DFT results

formula  symmetry  method  cell volume V (8 atoms) [Å³]
Ti2TaNbW4  P2/m, #10  PET-OMat-S (machine-learned potential)  133.3